Computed values

* barium scandium tantalum nitride BaSc2Ta2N5 (space group R-3m): r2SCAN+rVV10 total magnetic moment 0.00 μB per formula unit
* silver lead vanadium oxide Ag2PbVO4 (space group P-6m2): DFT (PBEsol) (remark: another spin order may be lower) magnetic moment per formula unit 1.00 μB
* ThAg2 intermetallic (space group P6/mmm): r2SCAN meta-GGA magnetic moment 0.00 μB per formula unit
* TiCuBi (space group Pmma): r2SCAN+rVV10 net moment 0.73 μB/formula unit